{"formula": "CsMnUS3", "sg": "Cmcm", "xc": "r2SCAN+rVV10", "density of states at the Fermi energy [per eV per atom]": 0.21}